Computed values

With r2SCAN, we obtain for Li2SrGeS4 [I-42m] a static permittivity of 9.

With PBEsol, we obtain for TaRhPb [F-43m] a static permittivity of 31.

With r2SCAN and r2SCAN+rVV10, we obtain for In2GaAlTe4 [C2] a static permittivity of 24.

With r2SCAN, we obtain for chernovite (YAsO4) a static permittivity of 9.